Simulation summary

## LaScNi2 (space group R-3m)
r2SCAN results
PDOS(E_F) of lanthanum 5d orbitals per eV per atom of La: 0.98
PDOS(E_F) of lanthanum 4f orbitals per eV per atom of La: 0.090
PDOS(E_F) of scandium 3d orbitals per eV per atom of Sc: 0.86
PDOS(E_F) of nickel 3d orbitals per eV per atom of Ni: 0.29

## Ba3Mg2In4 (space group C2/m)
r2SCAN results
compression modulus: 29 GPa

## CsKHfO3 (space group Cmcm)
r2SCAN results
remark: has imaginary modes; without LO-TO splitting
highest optical phonon frequency at Γ: 709 1/cm

## Na2LiIrH6 (space group P-3m1)
r2SCAN results
electron band mass: 0.60 m_0

## K2Y2TeS6 (space group C2/m)
r2SCAN+rVV10 results
hole mass along the b-axis: 1.1 m_0
effective mass of holes at 3° to the a-axis: 1.3 m_0
m_h at 3° to the (001) plane normal: 14 m_0

## Li2CoCrS4 (space group C2/m)
r2SCAN results
hole eff. mass (4° from c): 2.1 m_0
hole mass along the b-axis: 2.9 m_0
effective mass of holes at 4° to the bc-plane normal: 6.3 m_0

## Zr2PtAl (space group Amm2)
r2SCAN results
imaginary dielectric function ε_2 (interband only) at 0.5 eV: 40
imaginary dielectric function ε_2 (interband only) at 0.75 eV: 39
imaginary dielectric function ε_2 (interband only) at 1 eV: 41
imaginary dielectric function ε_2 (interband only) at 1.25 eV: 27
imaginary dielectric function ε_2 (interband only) at 1.5 eV: 27
imaginary dielectric function ε_2 (interband only) at 2 eV: 17

## WSeS/ZrS2 van der Waals heterostructure
r2SCAN+rVV10 with HSE06 band edges results
remark: this method failed a lab check: barrier for holes
valence band discontinuity ΔE_v (positive if higher in ZrS2): -1.066 eV

## Pu4As3P (space group Pm-3m), +1% biaxial strain in the (001) plane
PBEsol results
electronic density of states near the Fermi level (within about 0.2 eV): 3.617 states/eV per atom
spin polarization ratio near the Fermi energy: 97.89 %
largest local magnetic moment (spin contribution): 4.643 μ_B
ΔE vs. the undeformed cell: 3.715 meV atom⁻¹
average in-plane stress (σ_xx + σ_yy)/2 (tensile > 0): 2.308 GPa

## MgRuO4 (space group Pnc2), at 300 kelvin
r2SCAN results
lattice thermal conductivity along the a axis within a single 100 nm grain: 4.6 W m-1 K-1
b-axis lattice thermal conductivity of a single 100 nm grain: 6.5 W m-1 K-1
lattice contribution to the thermal conductivity along c within one grain of size 100 nm: 8.4 W m-1 K-1

## Ba4MnPa3O12 (space group Im-3m)
HSE06 results
theoretical band gap: 0.1 eV

## Sr2Bi2O5 (space group P2_1/m), chlorine atom occupying an oxygen lattice site, Wyckoff 4f, x = 0.19, y = 0.51, z = 0.93
r2SCAN with HSE06 band edges results
number of unpaired electrons in the +1 charge state: 0.00
number of unpaired electrons in the 0 charge state: 1
number of unpaired electrons in the -1 charge state: 0.00

## Ta4Co2N (space group Fd-3m)
r2SCAN results
magnetization: 0.36 T
spin polarization at the Fermi level: -59 %

## SrAg3Ga2 (space group P6/mmm)
r2SCAN results
phonon contribution to the basal-plane electrical resistivity at 300 K: 40.52 μΩ-cm
phonon resistivity ρ_ph parallel to c at T = 300 K: 22.04 μΩ-cm
dimensionless electron–phonon coupling λ_el-ph: 0.717
mean free path of electrons at 300 K: 4.735 nm

## YZr5O12 (space group P1)
r2SCAN results
B/G ratio: 2.37
longitudinal sound velocity: 7.30 km s⁻¹
S-wave velocity V_S: 3.79 km s⁻¹
Debye sound velocity v_D: 4.25 km s⁻¹
Θ_D: 556 K
κ_ph,min: 1.6 W m-1 K-1

## Fe0.25Ge0.75Se2 (space group I-42d), randomly mixed alloy
r2SCAN+rVV10 results
volume: 26 Å³/atom